First-principles data

Q: What does r2SCAN + SOC give for Hf₂VFe₃ in R-3m?
A: The orbital moment μ_L of Hf for spins parallel to the c axis is -0.012 Bohr magnetons, the vanadium orbital moment m_orb for S ∥ a is -0.038 Bohr magnetons and the iron orbital moment m_orb for S ∥ a is 0.046 Bohr magnetons.

Task: estimate the r2SCAN + SOC result for ScCo₄Sn₆ in I-42m.
Answer: orbital moment μ_L of Co for spins parallel to the c axis 0.021 Bohr magnetons and cobalt orbital moment m_orb for S ∥ a 0.020 Bohr magnetons

Task: estimate the r2SCAN + SOC result for Fe₂Rh₆B in Fm-3m.
Answer: iron orbital moment m_orb for S ∥ a 0.057 Bohr magnetons and rhodium orbital moment m_orb for S ∥ a 0.011 Bohr magnetons

Q: What does r2SCAN + SOC give for ZrFeZn4 in F-43m?
A: The m_orb(Zr) for M ∥ [110] is -0.005 Bohr magnetons.

Task: estimate the r2SCAN + SOC result for ScZrFeCo in F-43m.
Answer: orbital moment μ_L of Co for spins parallel to the c axis 0.044 Bohr magnetons and cobalt orbital moment m_orb for S ∥ a 0.043 Bohr magnetons

Q: What does r2SCAN + SOC give for MnNiZnGa in F-43m?
A: The manganese orbital moment m_orb for S ∥ a is 0.008 Bohr magnetons and the nickel orbital moment m_orb for S ∥ a is 0.027 Bohr magnetons.

Q: What does r2SCAN + SOC give for LaMnCuGe₂ in I-4m2?
A: The orbital moment μ_L of Cu for spins parallel to the c axis is 0.005 Bohr magnetons and the copper orbital moment m_orb for S ∥ a is 0.003 Bohr magnetons.

Task: estimate the r2SCAN + SOC result for Ni₂Cu in P-3m1.
Answer: orbital moment μ_L of Ni for spins parallel to the c axis 0.049 Bohr magnetons and nickel orbital moment m_orb for S ∥ a 0.050 Bohr magnetons

Task: estimate the r2SCAN + SOC result for MnPdAuAl in F-43m.
Answer: manganese orbital moment m_orb for S ∥ a -0.004 Bohr magnetons, palladium orbital moment m_orb for S ∥ a 0.008 Bohr magnetons and gold orbital moment m_orb for S ∥ a 0.026 Bohr magnetons

Task: estimate the r2SCAN + SOC result for Ti₃Fe₂Cu in P4/mmm.
Answer: orbital moment μ_L of Cu for spins parallel to the c axis 0.001 Bohr magnetons and copper orbital moment m_orb for S ∥ a 0.003 Bohr magnetons

Q: What does r2SCAN + SOC give for CuMgCr4Se8 in F-43m?
A: The copper orbital moment m_orb for S ∥ a is 0.007 Bohr magnetons and the chromium orbital moment m_orb for S ∥ a is -0.008 Bohr magnetons.

Q: What does r2SCAN + SOC give for Cr₃CoNi₁₂ in P4/mmm?
A: The orbital moment μ_L of Co for spins parallel to the c axis is 0.067 Bohr magnetons and the cobalt orbital moment m_orb for S ∥ a is 0.076 Bohr magnetons.

Q: What does r2SCAN + SOC give for ZnV₂Se₄ in I4₁/amd?
A: The orbital moment μ_L of V for spins parallel to the c axis is -0.027 Bohr magnetons and the vanadium orbital moment m_orb for S ∥ a is -0.035 Bohr magnetons.

Q: What does r2SCAN + SOC give for FeIrBr₆ in P-31c?
A: The orbital moment μ_L of Fe for spins parallel to the c axis is 0.099 Bohr magnetons, the orbital moment μ_L of Ir for spins parallel to the c axis is 0.033 Bohr magnetons, the m_orb(Fe) for M ∥ [1 −1 0] is 0.102 Bohr magnetons and the m_orb(Ir) for M ∥ [1 −1 0] is 0.020 Bohr magnetons.

Q: What does r2SCAN + SOC give for CrN in Immm?
A: The Cr orbital magnetic moment (spin quantization axis along b) is -0.022 Bohr magnetons.

Q: What does r2SCAN + SOC give for V2W in P-3m1?
A: The vanadium orbital moment m_orb for S ∥ a is -0.014 Bohr magnetons.

Task: estimate the r2SCAN + SOC result for W4Mn in I4/m.
Answer: orbital moment μ_L of Mn for spins parallel to the c axis 0.078 Bohr magnetons and manganese orbital moment m_orb for S ∥ a 0.093 Bohr magnetons

Task: estimate the r2SCAN + SOC result for Zr₄CoAl in P4/mcc.
Answer: zirconium orbital moment m_orb for S ∥ a -0.003 Bohr magnetons and cobalt orbital moment m_orb for S ∥ a 0.025 Bohr magnetons

Task: estimate the r2SCAN + SOC result for TaVSi in P-62m.
Answer: orbital moment μ_L of Ta for spins parallel to the c axis -0.009 Bohr magnetons, orbital moment μ_L of V for spins parallel to the c axis -0.017 Bohr magnetons, tantalum orbital moment m_orb for S ∥ a -0.014 Bohr magnetons and vanadium orbital moment m_orb for S ∥ a -0.026 Bohr magnetons

Task: estimate the r2SCAN + SOC result for Ti₃V₂O₉ in C2/c.
Answer: V orbital magnetic moment (spin quantization axis along b) -0.021 Bohr magnetons

Task: estimate the r2SCAN + SOC result for HfZrFe in C2/m.
Answer: Fe orbital magnetic moment (spin quantization axis along [0.24 0 1]) 0.029 Bohr magnetons and Fe orbital magnetic moment (spin quantization axis along b) 0.027 Bohr magnetons

Task: estimate the r2SCAN + SOC result for Co₃RhAs₄ in Pm.
Answer: Rh orbital magnetic moment (spin quantization axis along b) -0.006 Bohr magnetons

Task: estimate the r2SCAN + SOC result for MnAuAsO in P4/nmm.
Answer: orbital moment μ_L of Au for spins parallel to the c axis 0.032 Bohr magnetons

Task: estimate the r2SCAN + SOC result for ScCoPdGa in F-43m.
Answer: orbital moment μ_L of Co for spins parallel to the c axis 0.051 Bohr magnetons, orbital moment μ_L of Pd for spins parallel to the c axis 0.009 Bohr magnetons, cobalt orbital moment m_orb for S ∥ a 0.054 Bohr magnetons and palladium orbital moment m_orb for S ∥ a 0.002 Bohr magnetons